formula, space group, functional, unit cell volume (16 atoms) [Å³], volume per atom [Å³]
Co4Zn3Sn, I4/mmm, SevenNet-0 (machine-learned potential), 205.7, 12.86